Experiment gives BN (F-43m) a band gap of 6.35 eV (cubic (c-BN)). GGA-PBEsol gives cubic boron nitride a theoretical band gap of 4.35 eV.
r2SCAN+D3 gives NH₄BeF₃ (ammonium trifluoroberyllate) (space group P2₁/c, no. 14) an energy of formation of -1.82 eV/atom.
r²SCAN predicts that CuLuGe (space group P6₃mc, no. 186) (no spin) has a volume of 17.6 Å³/atom.
r²SCAN predicts that Al₄CuPt (space group P4/mmm, no. 123) has a density of 6.15 g/cm³, an energy above competing phases of 4 meV/atom, a cohesive energy of 4.58 eV/atom and a states at Fermi level of 0.35 per eV per atom.
HSE gives SnAg₂Rb₂Te₄ (space group Fmm2, no. 42) a theoretical band gap of 1.27 eV.
MACE-MPA-0 (machine-learned potential) predicts that Mo₃WN₄ (space group P6̄m2, no. 187) has a volume of 9.9 Å³/atom.
r²SCAN gives Al₂KH₇ (space group P1̄, no. 2) a volume of 11.2 Å³/atom.
rSCAN predicts that SnGeSSe (space group R3m, no. 160) (+3% biaxial strain in the (0001) plane) has an energy relative to the unstrained cell of 10.06 meV/atom and a mean in-plane stress, positive in tension of 2.245 GPa.
r²SCAN predicts that the (110) surface of TiTaC (space group Imma) (8.7 Å film) has a density of states within about 0.2 eV of the Fermi level of 0.580 states/eV per atom.
In experiments on Ba3N2 (phase not stated), the density is 4.783 g/cm³ (298 K). r2SCAN+rVV10 predicts that Ba3N2 (space group R-3c) has a density of 5.63 g/cm³ and a cohesive energy of 3.82 eV/atom.
r2SCAN+rVV10 predicts that MgRbHF₂ (space group P4/mmm, no. 123) has a lowest optical vibration at Γ of 160 cm⁻¹ and a highest vibration at Γ, with the longitudinal shift of 1248 cm⁻¹.
PBE+D3(BJ) gives a sheet of 1T-HfS2 (space group P-3m1) (1 layer) a cleavage energy of 0.39 J/m2.
r²SCAN predicts that Co₉P (space group Cmcm, no. 63) has a density of 8.65 g/cm³, a cohesive energy of 4.64 eV/atom and a states at Fermi level of 0.739 per eV per atom.
SevenNet-l3i5 (machine-learned potential) gives VTi₂CN₂ (space group I4mm, no. 107) an energy of formation of -1.26 eV/atom.
PBEsol, Reuss's bound at 300 K gives InHo₃ (space group Pm3̄m, no. 221) a Reuss bulk modulus at 300 K by PBEsol of 53 GPa.
revPBE+D3(BJ) gives a 2D sheet of 2H-tin(IV) sulfide (4 layers) (remark: doubtful: differences from other cells or methods may come from unequal k-meshes, smearings or other settings) a hole mass (harmonic mean over directions) of 1.214 m_e.
r²SCAN gives ZrNaCsF₆ (space group F4̄3m, no. 216) an energy of formation of -3.64 eV/atom.
the Bethe-Salpeter equation (on r2SCAN's bands) predicts that K₂CdN₁₂ (space group I4̄2m, no. 121) has a binding energy of the lowest singlet exciton by the Bethe-Salpeter equation of 3.635 eV, a height of the first bright exciton above the lowest singlet of 651 meV, a total oscillator strength of the first bright exciton of 0.13 per nm³, a best-polarised oscillator strength of the first bright exciton of 0.2 per nm³ and a height of the lowest singlet exciton above the lowest triplet of 706.7 meV.
r²SCAN predicts that LaAcNi4P4 (space group Cmmm) has a net moment of 0.00 μB/atom.
r2SCAN+rVV10 gives InHf₂N (space group P6₃/mmc, no. 194) a highest plasma frequency of any direction of 4.22 eV and a difference between the highest and the lowest plasma frequency of 0.45 eV.
Experimentally, ZnTe (F-43m) has a formation enthalpy of -117.57 kJ/mol. r2SCAN+rVV10 predicts that ZnTe (zinc telluride) (space group P3̄m1, no. 164) has an energy of formation of -0.43 eV/atom.
GGA-PBE gives D022 Ga₃Ta a density of states within about 0.4 eV of the Fermi level of 0.258 states/eV per atom.
the Bethe-Salpeter equation (on r2SCAN's bands) gives GeH₂·NH₃·H₂O (space group P2₁, no. 4) a total oscillator strength of the first bright exciton of 5.76 per nm³, a height of the lowest singlet exciton above the lowest triplet of 212.8 meV, a best-polarised oscillator strength of the first bright exciton of 17.3 per nm³ and a binding energy of the lowest singlet exciton by the Bethe-Salpeter equation of 1.066 eV.
PET-OMAD-S (machine-learned potential) gives In₃BN₄ (space group P4̄3m, no. 215) a volume of 12.4 Å³/atom.